Computed values

compound & symmetry & theory & electrons per atom (filled shells, Sb 5p) & band centre from the Fermi level (filled shells, Sb 5p) [eV] \\
\hline
FeHfSb & F4̄3m, #216 & r2SCAN & 3.7 & -3.98 \\